Calculated properties

- MgMoO4·H2O (P-1), interstitial H: r2SCAN with HSE06 band edges (+/0) level relative to the valence band maximum 4.24 eV, (+/0) level's depth below the conduction band minimum 1.46 eV
- rhombohedral Pb<sub>2</sub>ZrTiO<sub>6</sub> (R3m, no. 160), ruthenium on the titanium site (Ru<sub>Ti</sub>): HSE06 (2+/+) level relative to the valence band maximum 0.09 eV, (2+/+) level's depth below the conduction band minimum 3.81 eV, (+/0) level relative to the valence band maximum 1.49 eV, (+/0) level's depth below the conduction band minimum 2.41 eV, (0/−) level relative to the valence band maximum 2.06 eV, (0/−) level's depth below the conduction band minimum 1.84 eV
- kiddcreekite (Cu<sub>6</sub>SnWS<sub>8</sub>), tin-on-copper antisite (Sn<sub>Cu</sub>): DD-RSH-CAM (remark: further charges may be stable) (+/0) level relative to the valence band maximum 2.13 eV, (+/0) level's depth below the conduction band minimum 0.05 eV
- monoclinic Cd<sub>2</sub>Si<sub>2</sub>AsP<sub>3</sub> (C2, no. 5), arsenic vacancy defect (v<sub>As</sub>): r2SCAN with HSE06 band edges (3+/2+) level relative to the valence band maximum 0.18 eV, (3+/2+) level's depth below the conduction band minimum 1.73 eV, (2+/+) level relative to the valence band maximum 0.22 eV, (2+/+) level's depth below the conduction band minimum 1.69 eV, (+/0) level relative to the valence band maximum 0.68 eV, (+/0) level's depth below the conduction band minimum 1.23 eV
- orthorhombic Na<sub>3</sub>AgO<sub>2</sub> (Ibam, no. 72), interstitial oxygen (O<sub>i</sub>): DD-RSH-CAM (remark: further charges may be stable) (0/−) level relative to the valence band maximum 2.36 eV, (0/−) level's depth below the conduction band minimum 1.21 eV
- 4H-SiC, silicon-on-carbon antisite (Si<sub>C</sub>): HSE06 (+/0) level relative to the valence band maximum 0.30 eV, (+/0) level's depth below the conduction band minimum 2.84 eV
- monoclinic La(CN<sub>2</sub>)Cl (P2<sub>1</sub>/m, no. 11), chlorine-on-nitrogen antisite (Cl<sub>N</sub>), atomic position 2e: 0.12, 0.25, 0.88: r2SCAN with HSE06 band edges (remark: further charges may be stable) (0/2−) level relative to the valence band maximum 3.65 eV, (0/2−) level's depth below the conduction band minimum 1.01 eV, (2−/4−) level relative to the valence band maximum 4.18 eV, (2−/4−) level's depth below the conduction band minimum 0.48 eV
- HfZrO<sub>4</sub> (Pc, no. 7), lanthanum–nitrogen complex (La<sub>Zr</sub>–N<sub>O</sub>), long-range-ordered alloy: PBE0 (remark: La_Zr–N_O(+4) has rearranged away from the named sites; La_Zr–N_O(+4) may not be converged) (4+/2+) level relative to the valence band maximum 1.67 eV
- MgZn7O8 (P3m1), Al on Mg's site: HSE06 (+/0) level relative to the valence band maximum 2.77 eV, (+/0) level's depth below the conduction band minimum 0.04 eV
- beta-Si3N4 (P63/m), C on N's site, site 2c at 1/3 2/3 0.25: HSE06 (+/0) level relative to the valence band maximum 1.12 eV, (+/0) level's depth below the conduction band minimum 4.65 eV, (0/−) level relative to the valence band maximum 2.51 eV, (0/−) level's depth below the conduction band minimum 3.26 eV
- Na2BeB2O5 (C2/c), Li on Be's site: r2SCAN with HSE06 band edges (remark: further charges may be stable) (0/−) level relative to the valence band maximum 2.63 eV, (0/−) level's depth below the conduction band minimum 4.13 eV
- tetragonal BaZrN<sub>2</sub> (P4/nmm, no. 129), aluminum on the zirconium site (Al<sub>Zr</sub>): r2SCAN with HSE06 band edges (0/−) level relative to the valence band maximum 0.70 eV, (0/−) level's depth below the conduction band minimum 1.36 eV